{"formula": "CaLa2Au3", "sg": "No. 65", "xc": "r²SCAN", "computed band gap [eV]": 0.00}
{"formula": "Bi4Si3O12 (110) [I-43d] on an In2O3 (110) [Ia-3] substrate", "xc": "r2SCAN+rVV10", "work of interfacial separation [J/m²]": 1.27, "minimum atom–atom distance between film and substrate [Å]": 2.07, "interface dipole [eV]": 0.882}
{"formula": "Cd4PbS3Se2", "sg": "No. 44", "xc": "r2SCAN0", "computed band gap [eV]": 3.11}
{"formula": "Ge3P4", "sg": "No. 215", "xc": "r²SCAN", "E_b (hydrogenic donor) [meV]": 18.1, "effective donor Bohr radius a_D [Å]": 25.2, "effective static dielectric constant seen by a point charge": 15.7}
{"formula": "AlN", "sg": "P63mc", "case": "Au migration by the interstitial mechanism, wurtzite, charge -1", "xc": "HSE06", "migration barrier within the (0 0 1) plane [eV]": 0.46}
{"formula": "Zr3Co2Pd", "sg": "No. 123", "xc": "r²SCAN", "C11 [GPa]": 190, "C12 [GPa]": 90.7, "C13 [GPa]": 117, "C33 [GPa]": 213, "C44 [GPa]": 54.1, "C66 [GPa]": 54.3}
{"formula": "BaPbF6", "sg": "R-3", "case": "electrons", "xc": "HSE06 + spin-orbit coupling", "thermoelectric power at 900 K and a carrier density of 1e+18 cm⁻³ [μV K⁻¹]": -608, "thermoelectric power at 900 K and a carrier density of 1e+19 cm⁻³ [μV K⁻¹]": -411, "thermoelectric power at 900 K and a carrier density of 1e+20 cm⁻³ [μV K⁻¹]": -220, "thermoelectric power at 900 K and a carrier density of 1e+21 cm⁻³ [μV K⁻¹]": -71}
{"formula": "ferroelectric LiTaO3", "case": "W on the Ta site (W(Ta))", "xc": "HSE06", "full width at half maximum of the emission band at 300 K for hole capture at charge 0 [eV]": 0.76}
{"formula": "GaN with an a-Si0.8Sc0.2O1.9 overlayer", "xc": "r2SCAN with hybrid band edges", "remark": "a learned potential made the glass", "valence band discontinuity (barrier for holes from GaN into Si0.8Sc0.2O1.9) [eV]": 1.743}
{"formula": "In2Ga2AlP5", "sg": "Imm2", "xc": "PBEsol", "lowest optical phonon frequency at Γ (imaginary shown as negative) [cm^-1]": 58.83}
{"formula": "Co6Fe3Al2In", "sg": "No. 71", "xc": "PBEsol", "d_max from In to its first coordination shell [Å]": 2.874}
{"formula": "BeZnSiGeAs4", "sg": "P1", "xc": "SevenNet-0+D3(BJ) (machine-learned potential)", "B_0 [GPa]": 65}
{"formula": "NbSbO5", "sg": "No. 129", "case": "cell parameters taken from NbVO5", "xc": "r²SCAN", "average distance from each atom to its closest neighbor [Å]": 1.831, "mean Sb-site bond distance (CN = 4) [Å]": 1.847}
{"formula": "C20H14Cl2N2", "sg": "No. 2", "xc": "r2SCAN + spin-orbit coupling", "spin-orbit-induced spin splitting in the valence band [meV]": 0.00, "valence-band spin-splitting constant [eV Å]": 0.00, "spin-orbit-induced spin splitting in the conduction band [meV]": 0.00, "spin-splitting strength α in the conduction band [eV Å]": 0.00}
{"formula": "SrCaCu2As2", "sg": "No. 164", "case": "(10-12) face, top layer As, then Cu", "xc": "r²SCAN", "surface energy [J/m²]": 0.87}
{"formula": "Ti5Ta2Nb4", "sg": "No. 12", "xc": "r²SCAN", "ΔH_f [eV atom⁻¹]": 0.06}
{"formula": "BaAu2Sn2", "sg": "I4/mmm", "xc": "r²SCAN", "N_5d(E_F) of Ba in states/(eV·Ba atom)": 0.43, "N_5d(E_F) of Au in states/(eV·Au atom)": 0.10, "N_5s(E_F) of Sn in states/(eV·Sn atom)": 0.080, "N_5p(E_F) of Sn in states/(eV·Sn atom)": 0.47}
{"formula": "NiPtCuAl3", "sg": "No. 25", "xc": "PBEsol+DMFT", "long-time d-shell moment in the paramagnet (maximum over sites) [Bohr magnetons]": 0.241, "maximum equal-time d-shell moment [Bohr magnetons]": 0.987, "quasiparticle mass renormalization": 1.410}
{"formula": "Sc2NbN3", "sg": "No. 139", "xc": "LAK", "D_calc [g/cm³]": 5.52, "density of states at the Fermi level [per eV per atom]": 0.28}
{"formula": "PtRhTe4", "sg": "P2/m", "xc": "r2SCAN+rVV10", "C44 [GPa]": 46.0, "C55 [GPa]": 27.0, "C66 [GPa]": 27.2, "C15 [GPa]": 0.4, "C25 [GPa]": 10.1, "C35 [GPa]": -8.7}
{"formula": "BaZn2O3", "sg": "No. 71", "xc": "rigid-ion Morse (force field)", "remark": "doubtful: it relaxed to a cell whose proportions differ from the given one's by over 8%", "B_0 [GPa]": 122}
{"formula": "Ag2CdSiSe3S", "sg": "No. 8", "case": "P on the S site (P(S))", "xc": "the study of a defect (r2SCAN+rVV10, along one configuration coordinate)", "full width at half height of the defect luminescence band at 300 K [eV]": 0.26, "defect Huang-Rhys factor S": 8.3}
{"formula": "Li2Mg3BeIn2Te8", "sg": "No. 1", "xc": "r2SCAN+rVV10", "modulus of rigidity (G) [GPa]": 14, "modulus of elasticity in tension [GPa]": 37}
{"formula": "Sc3Ni6Zn2", "sg": "No. 229", "xc": "r²SCAN", "unsigned quadrupole coupling constant (QCC) of Ni [MHz]": 15.1, "position of the highest-frequency peak in the nickel NQR spectrum [MHz]": 8.22, "electric field gradient V_zz at Zn [×10²¹ V/m²]": 6.78, "asymmetry parameter η of the Zn EFG tensor": 0.00, "unsigned quadrupole coupling constant (QCC) of Zn [MHz]": 20.0, "position of the highest-frequency peak in the zinc NQR spectrum [MHz]": 6.00}